First-principles data

compound	space group	method	result
Ga2HgGeAs4	I-42m	DFT-HSE06	unit-cell volume (16 atoms) 385.3 Å³
Ta2WNbC4	Cmmm	DFT-PBEsol	unit-cell volume 172.3 Å³; number of formula units Z 2
B2 RuSc	-	DFT-PBE	unit-cell volume 33.18 Å³; number of formula units Z 1
Cu2BaAs2	P-3m1	DFT-PBEsol	unit-cell volume 106.9 Å³; number of formula units Z 1
MnNaSb	P4/nmm	B3LYP	unit-cell volume 167.1 Å³; number of formula units Z 2
TaTiGe	Fmmm	PET-MAD-S 1.6 (machine-learned potential)	unit-cell volume 393.8 Å³; number of atoms in the cell 24
MnHf	Pm-3m	DFT-r2SCAN	unit-cell volume 35.68 Å³; number of atoms in the cell 2
Cu3TlSe2	C2/m	DFT-r2SCAN	unit-cell volume (Z = 4) 472.3 Å³